Computed values

| crystal | space group | theory | result |
|---|---|---|---|
| Co2 Ni2 Pt1 | I4/mmm | DFT (r2SCAN) | conventional cell volume (10 atoms) 117.2 Å³ |
| In1 Se3 Y1 | Pnma | DFT (r2SCAN) | cell volume V 507.7 Å³; number of formula units Z 4; volume per atom 25.39 Å³ |
| potassium zirconate | C2/m | r2SCAN+rVV10 | volume of the conventional unit cell 365.8 Å³; number of atoms in the cell 24 |
| Hf1 Pd1 Ru1 Si2 | I-4m2 | DFT (PBEsol) | unit cell volume 151.0 Å³; number of formula units Z 2 |
| Al1 Au1 Sc1 | P-62c | PET-OMAD-S (machine-learned potential) | unit cell volume (18 atoms) 324.7 Å³ |
| ZrNiSn | Cmcm | r2SCAN+D3(BJ) | conventional cell volume (12 atoms) 222.0 Å³ |
| Ca2 N4 Sr1 W1 | Pmn21 | hybrid DFT (HSE06) | volume of the unit cell 281.7 Å³; number of atoms in the cell 16; volume per atom 17.60 Å³ |
| Ag1 Ba1 Gd1 Te3 | Cmcm | DFT (r2SCAN) | unit cell volume 796.1 Å³; number of atoms in the cell 24 |